With r2SCANh, we obtain for CoS2 (No. 205) a volume of the conventional unit cell of 171.2 Å³ and a number of atoms in the cell of 12.
With r2SCAN+rVV10, we obtain for Al2TeSe2 (No. 9) a volume of the conventional unit cell of 537.6 Å³ and a number of atoms in the cell of 20.
With PBEsol, we obtain for In2Ga2Al2P3Sb2As (P1) a volume of the conventional unit cell of 299.7 Å³ and a number of atoms in the cell of 12.
With r2SCAN+D3(BJ)-ATM, we obtain for CdBaH2O2F2 (No. 6) a volume of the conventional unit cell (Z = 1) of 113.0 Å³.
With r2SCAN+rVV10, we obtain for Y2ZnSe4 (Fd-3m) a volume of the conventional unit cell of 1486 Å³ and a number of atoms in the cell of 56.
With PBE, we obtain for GaNi4Tb (No. 191) a volume of the conventional unit cell of 256.7 Å³ and a number of formula units Z of 3.
Calculations on HgZn2Mg3O6 (No. 5) with MACE-MPA-0 (machine-learned potential) yield a volume of the conventional unit cell (24 atoms) of 314.4 Å³ and a volume per atom of 13.10 Å³.
With HSE06, we obtain for Be2Ge2PSb2As (No. 1) a volume of the conventional unit cell of 172.5 Å³ and a number of atoms in the cell of 8.
With PBEsol, we obtain for Al2Zn2Ca (No. 139) a volume of the conventional unit cell of 186.9 Å³ and a number of atoms in the cell of 10.
With SevenNet-l3i5 (machine-learned potential), we obtain for IrCoTa10 (No. 12) a volume of the conventional unit cell (24 atoms) of 417.0 Å³.
Calculations on TiFe3Bi3SrO12 (No. 146) with r2SCAN yield a volume of the conventional unit cell (hexagonal axes, 60 atoms) of 749.1 Å³.
Calculations on Nb2SSe3 (P3m1) with GFN1-xTB (tight binding) yield a volume of the conventional unit cell of 103.2 Å³ and a number of formula units Z of 1.
With r2SCAN, we obtain for GaTiZr (No. 129) a volume of the conventional unit cell (Z = 2) of 112.2 Å³ and a volume per atom of 18.70 Å³.
Calculations on Mg3Cd3S2Te4 (Cm) with r2SCAN yield a volume of the conventional unit cell (Z = 2) of 729.4 Å³.
Calculations on Al2RbCsBrCl5 (No. 44) with PBEsol yield a volume of the conventional unit cell of 565.3 Å³ and a number of formula units Z of 2.
With RPBE, we obtain for TiHfN2 (No. 123) a volume of the conventional unit cell (4 atoms) of 44.16 Å³ and a volume per atom of 11.04 Å³.